First-principles data

With r²SCAN+rVV10, we obtain for potassium thallium copper oxide (KTl2CuO2) (space group Pnnm) a net moment per formula unit of 0.00 μB.
Calculations on lithium nickel manganese oxide (Li3NiMn3O8) (space group P-1) with r²SCAN+U (remark: the magnetic order is undecided) yield a total spin moment per formula unit of 8.00 μB.
With r2SCAN, we obtain for manganese germanide (Mn3Ge2) (space group R-3m) a net magnetisation of 0.00 μB per formula unit.
With HSE06, we obtain for K2AgNiBr6 (space group R-3) (remark: another spin order may be lower) a net magnetic moment of 1.0 μB per formula unit.